Simulation summary

LDA run on GaFe in No. 123, in the unit cell of PtFe finished: magnetization M = 0.0 μ_B/atom
r²SCAN run on TiPtIn in No. 189 finished: magnetization M = 0.0 μ_B/atom
r²SCAN run on Cs4Mg3F10 in No. 64 finished: magnetization M = 0.0 μ_B/atom
r²SCAN+rVV10 run on C24H22Mn3N28 in No. 5 finished: magnetization M = 0.1 μ_B/atom
r²SCAN+rVV10 run on Cs2TlCu2Cl7 in I4/mmm finished: magnetization M = 0.0 μ_B/atom
r²SCAN run on Fe4Ir2InSi in No. 115 finished: magnetization M = 1.4 μ_B/atom
r²SCAN run on PuNiGa in No. 189 finished: magnetization M = 0.0 μ_B/atom
r²SCAN+U run on CsSrCrO4 in No. 11 finished: magnetization M = 0.1 μ_B/atom
r²SCAN run on LiDy2VO6 in Pm (remark: 4f moments left out) finished: magnetization M = 0.0 μ_B/atom
r²SCAN run on Ta3Co3N in Fd-3m finished: magnetization M = 0.7 μ_B/atom
r²SCAN run on Co2ZnSi in No. 123 finished: magnetization M = 0.0 μ_B/atom
r²SCAN+U run on Mg4MnV3(PO4)4(OH)F3 in No. 1 (remark: the magnetic order is undecided) finished: magnetization M = 0.1 μ_B/atom
r²SCAN+U run on Ni6Sc2O9 in No. 162 finished: magnetization M = 0.0 μ_B/atom
PBEsol+SOC run on UCu2P2 in No. 164, (10-10) biaxial strain, ε = +0.75% finished: magnetization M = 0.4 μ_B/atom
r²SCAN run on Pt4Au5P in Cmcm finished: magnetization M = 0.0 μ_B/atom
PBEsol run on TiFe2Ga in Fm-3m, +0.75% biaxial strain in the (001) plane finished: magnetization M = 0.2 μ_B/atom